We ran DFT-PBEsol on BiBa2 in I4/mmm, tetragonal and found that its magnetic moment is 0.00 μB per formula unit.

We ran r2SCAN+rVV10 on InNa2Cl5 in Cmcm, orthorhombic and found that its magnetic moment is 0.00 μB per formula unit.

When C10H6Cl2CuI4N2 in P-1, triclinic is calculated with vdW-DF2, the magnetic moment is 1.00 μB per formula unit.

When AgSe in C2/m is calculated with r2SCAN+D4, the magnetic moment is 0.00 μB per formula unit.

We ran DFT-r2SCAN on BaBiRuO5 in C2/c and found that its magnetic moment is 0.00 μB per formula unit.

When Tb2MnC4 in Ibam is calculated with DFT-r2SCAN (remark: 4f moments left out), the magnetic moment is 0.00 μB per formula unit.

We ran DFT-r2SCAN on Cu2Ni7 in P-31m, trigonal and found that its magnetic moment is 4.53 μB per formula unit.

We ran DFT-r2SCAN on Ti3Ba3O8 in C2/m, monoclinic (remark: the magnetic order is undecided) and found that its magnetic moment is 2.00 μB per formula unit.

When lanthanum oxybromide (LaOBr) in P4/nmm, tetragonal is calculated with r2SCAN+rVV10, the magnetic moment is 0.00 μB per formula unit.

We ran rVV10 on triiron aluminide (Fe3Al) in Fm-3m, cubic and found that its magnetic moment is 5.81 μB per formula unit.

We ran PBEsol+SOC on CsMnSb in P4/nmm and found that its magnetic moment is 0.00 μB per formula unit.

When Na4Ni7P6O24 in Cm, monoclinic is calculated with r2SCAN+U, the magnetic moment is 0.00 μB per formula unit.